According to r²SCAN+rVV10, triclinic KHg<sub>2</sub>RuBr<sub>8</sub> [No. 2] has an electron effective mass at 13° from c* of 3.7 m_e, an electron mass 20° off the [110] direction of 7.5 m_e and an electron mass 18° off the [1−10] direction of 15 m_e.